We ran MS2 on Fe3CoNi2 in P3m1, trigonal (remark: another spin order may be lower) and found that its magnetic moment per formula unit is 9.37 μB.
When Li7NpO6 in R3, rhombohedral is calculated with r²SCAN+U, the magnetic moment per formula unit is 2.00 μB.